compound & space group & method & remark & result \\
\hline
α-PbO2-type TiO$_{2}$ & - & PBEsol, with HSE06's band energies & not converged & hole transport relaxation time τ$_{h}$ 28 fs; thermopower magnitude at a hole density of 10¹⁸ cm⁻³ from the same model 530 μV K⁻¹; μ(m*$_{DOS}$/m$_{0}$)^(3/2) for holes 140 cm²/Vs \\
BeSiP2 & I-42d & PBEsol, with HSE06's band energies & - & hole transport relaxation time τ$_{h}$ 89 fs; hole mobility μ$_{h}$ along the tetragonal, trigonal or hexagonal c axis 320 cm²/Vs; full-matrix-element hole mobility along the axis where it is largest 320 cm²/Vs; thermopower magnitude at a hole density of 10¹⁸ cm⁻³ from the same model 470 μV K⁻¹; HSE06 valence-band density-of-states mass 1.09 m_0; basal-plane electron mobility (tetragonal, trigonal or hexagonal crystal) 560 cm²/Vs \\